Simulation summary

monoclinic Mg8In2Ga [C2/m] | DFT-r2SCAN | unit cell volume (22 atoms): 478.3 Å³ | volume per atom: 21.74 Å³